Simulation summary

compound & symmetry & method & remark & result & lab value \\
\hline
Cs4SrPu3O12 & Im-3m, no. 229 & r2SCAN & - & hull distance 34 meV per atom; cohesive energy of the solid 5.01 eV atom⁻¹; mass density 7.42 g/cm³; formation energy per atom including spin-orbit coupling -2.655 eV atom⁻¹ & - \\
C5H5BrClN & Pca2_1, no. 29 & r2SCAN+rVV10 & - & hull distance 249 meV per atom; cohesive energy of the solid 4.57 eV atom⁻¹; mass density 2.03 g/cm³ & - \\
Tl2SrTa2O7 & I4/mmm, no. 139 & r2SCAN & - & hull distance 0.0 meV per atom; cohesive energy of the solid 6.14 eV atom⁻¹; mass density 8.85 g/cm³; formation energy per atom including spin-orbit coupling -2.625 eV atom⁻¹ & - \\
La2CuPtO6 & P2_1/m, no. 11 & r2SCAN & - & hull distance 0.0 meV per atom; cohesive energy of the solid 5.72 eV atom⁻¹; mass density 8.36 g/cm³; formation energy per atom including spin-orbit coupling -2.277 eV atom⁻¹ & - \\
NaNbO3 & Pna21 & r2SCAN & - & hull distance 0.0 meV per atom; cohesive energy of the solid 5.95 eV atom⁻¹; mass density 4.60 g/cm³ & NaNbO3 (orthorhombic, Pbcm): density = 4.55 g/cm³ \\
C17H18O4S & P2_1, no. 4 & r2SCAN+rVV10 & - & hull distance 180 meV per atom; cohesive energy of the solid 4.91 eV atom⁻¹; mass density 1.44 g/cm³ & - \\
Rb2TlNp2O7 & P-1, no. 2 & r2SCAN+U & - & hull distance 42 meV per atom; mass density 7.50 g/cm³ & - \\
K2HoNpO6 & Fm-3m, no. 225 & r2SCAN & 4f levels left out & hull distance 10 meV per atom; mass density 6.25 g/cm³ & - \\